Computed values

compound, symmetry, theory, remark, result
KPbO(BO3), Pnma, r²SCAN, -, net magnetic moment 0.00 μB/formula unit
Hf6Nb2Mn11, R-3m, r²SCAN, -, magnetic moment per formula unit 2.02 μB
Ni₉O₁₀, P-1, r²SCAN, -, net magnetic moment 0.00 μB/formula unit
CsRhGeSeS₃, R-3, r²SCAN, -, magnetic moment 0.00 μB/formula unit
Ac₃BiS₃, Cc, r²SCAN+rVV10, -, net moment 0.00 μB/formula unit
Al₂₇BiP₂₆, F-43m, B3LYP, -, total spin moment 0.00 μB/formula unit
BaNdN, P4/nmm, MS-B86bl, another spin order may be lower, magnetic moment 3.12 μB/formula unit
Tb₂CoGa₈, P4/mmm, r²SCAN, 4f moments left out, net magnetic moment per formula unit 0.00 μB
Cu₂AsPO₇, Cm, r²SCAN+U, -, total spin moment 0.00 μB per formula unit
Ag₇Sn, P-6m2, r²SCAN, -, total spin moment per formula unit 0.00 μB
ErPdBi, F-43m, WC, other calculations of this phase find no net moment, net moment 2.64 μB/formula unit
PdRuF₆, P312, PBEsol, -, net moment 0.49 μB per formula unit
Ba₂ScAlTe₂Se₃, Cmc2₁, r²SCAN+rVV10, -, net magnetic moment 0.00 μB per formula unit
Mn₂In₃Pb₂, Pnma, PBE, -, magnetic moment per formula unit 0.00 μB
BiSbSe4, R-3m, r²SCAN+rVV10, -, net moment per formula unit 0.00 μB
LaVSn, P4/nmm, r²SCAN, -, net moment 0.00 μB per formula unit
K₃TaSe₄, I-43m, r²SCAN, -, net moment per formula unit 0.00 μB
CsPuSeS, R3m, r²SCAN+rVV10, -, net moment 5.0 μB/formula unit
GaRhF6, R-3, HSE06, -, total spin moment per formula unit 0.00 μB
Co₃Cu, Pm-3m, PBEsol, -, total magnetic moment 5.29 μB per formula unit
LaGaSi, I41md, PBE, -, magnetic moment 0.00 μB per formula unit
NbMnPt₂, I4/mmm, HSE06, not the ground state, total magnetic moment 3.56 μB per formula unit
FePt2Pd, P4/mmm, r²SCAN, not the ground state, magnetic moment 4.12 μB/formula unit
GeSi2O6, P42/mnm, r²SCAN, -, magnetic moment 0.00 μB per formula unit
TiGaAl₂Sb₄, P-4m2, HSE06, another spin order may be lower, total magnetic moment 1.00 μB/formula unit
Lu₂CuFeO₅, P-6m2, r²SCAN+U, -, total magnetic moment 0.00 μB/formula unit
Cs₂LiAlCl₆, Fm-3m, PBEsol, -, total spin moment 0.00 μB/formula unit
ZnIn₂Ga₂O₇, P6₃mc, r²SCAN, -, magnetic moment 0.00 μB/formula unit
Ni₈N, Fm-3m, HSE06, -, total magnetic moment 5.17 μB/formula unit
RuCoAl, I4mm, LAK, another spin order may be lower, magnetic moment 2.77 μB per formula unit
Al3RhCo4Ir4, P2/m, HSE06, another spin order may be lower, net magnetic moment per formula unit 10.93 μB
Co2FeCl6, Ibam, r²SCAN+U+rVV10, -, total spin moment 0.00 μB per formula unit